Crystal & Symmetry & Case & Method & Remark & Result \\
\hline
Ca3SeS2 & P-3m1, #164 & mobile electrons & r²SCAN with spin–orbit coupling & - & Seebeck coefficient α for a doping density of 1e+18/cm³ at 900 K -644 μV K⁻¹; Seebeck coefficient α for a doping density of 1e+19/cm³ at 900 K -446 μV K⁻¹; Seebeck coefficient α for a doping density of 1e+20/cm³ at 900 K -253 μV K⁻¹; Seebeck coefficient α for a doping density of 1e+21/cm³ at 900 K -91 μV K⁻¹ \\
Cd4TeSe2S & I-42m, #121 & Te vacancy, growth conditions most conducive to defect formation & r²SCAN+rVV10 with HSE06 band edges & further charges may be stable & defect formation energy at the valence band maximum (q = +2) -0.23 eV; defect formation energy at the valence band maximum (q = 0) 1.76 eV \\